{"formula": "CeAu₂Al₂", "sg": "P4/nmm", "xc": "r²SCAN", "vibrational free energy (50 K) [meV/atom]": 28, "vibrational free energy (100 K) [meV/atom]": 22, "vibrational free energy (200 K) [meV/atom]": -2, "vibrational free energy (298 K) [meV/atom]": -36, "vibrational free energy (600 K) [meV/atom]": -185, "vibrational free energy (1000 K) [meV/atom]": -442}
{"formula": "WSeS", "sg": "P-6m2", "xc": "r²SCAN+rVV10", "vibrational free energy (50 K) [meV/atom]": 44, "vibrational free energy (100 K) [meV/atom]": 41, "vibrational free energy (200 K) [meV/atom]": 28, "vibrational free energy (298 K) [meV/atom]": 5, "vibrational free energy (600 K) [meV/atom]": -105, "vibrational free energy (1000 K) [meV/atom]": -310}
{"formula": "Mo₂Si₄O₇(PO₄)₄", "sg": "P-1", "xc": "r²SCAN+U", "vibrational free energy (50 K) [meV/atom]": 99, "vibrational free energy (100 K) [meV/atom]": 98, "vibrational free energy (200 K) [meV/atom]": 91, "vibrational free energy (298 K) [meV/atom]": 77, "vibrational free energy (600 K) [meV/atom]": 7, "vibrational free energy (1000 K) [meV/atom]": -136}
{"formula": "AuGa", "sg": "Pnma", "xc": "r²SCAN", "vibrational free energy (50 K) [meV/atom]": 19, "vibrational free energy (100 K) [meV/atom]": 11, "vibrational free energy (200 K) [meV/atom]": -18, "vibrational free energy (298 K) [meV/atom]": -58, "vibrational free energy (600 K) [meV/atom]": -228, "vibrational free energy (1000 K) [meV/atom]": -512}